At the DFT (PBEsol) level, Zn3P2 in No. 206 shows a volume of the conventional unit cell of 1431 Å³ and a number of formula units Z of 16. According to DFT (PBEsol), Co6Fe4NiPt in No. 42 has a volume of the conventional unit cell (Z = 4) of 535.4 Å³ and a volume per atom of 11.15 Å³. At the r2SCANh level, Ca8PtGe15O40 in No. 5 shows a volume of the conventional unit cell of 1388 Å³, a number of formula units Z of 2 and a volume per atom of 10.84 Å³. According to OFR2, PtIr2Cu in No. 123 has a volume of the conventional unit cell of 55.03 Å³, a number of formula units Z of 1 and a volume per atom of 13.76 Å³. At the DFT (r2SCAN) level, high-temperature BaGeO3 shows a volume of the conventional unit cell of 341.5 Å³ and a number of atoms in the cell of 20. At the DFT (PBEsol) level, Nb8CuNi3 in No. 12 shows a volume of the conventional unit cell (24 atoms) of 363.7 Å³. At the DFT (r2SCAN) level, TiPd7Cu4 in No. 164 shows a volume of the conventional unit cell of 166.8 Å³, a number of formula units Z of 1 and a volume per atom of 13.90 Å³. According to r2SCAN+rVV10, BiNbSbSe6 in No. 2 has a volume of the conventional unit cell (72 atoms) of 1964 Å³. At the PET-OMat-S (machine-learned potential) level, Rh2Ni3 in No. 71 shows a volume of the conventional unit cell of 122.2 Å³ and a number of formula units Z of 2. At the WC level, InGa5PAs5 in No. 8 shows a volume of the conventional unit cell (24 atoms) of 567.2 Å³. According to CHGNet 0.3.0 (machine-learned potential), Sc2Al in No. 194 has a volume of the conventional unit cell of 127.4 Å³ and a number of atoms in the cell of 6. At the DFT (r2SCAN) level, GdRe2SiC in No. 63 shows a volume of the conventional unit cell (Z = 4) of 312.8 Å³.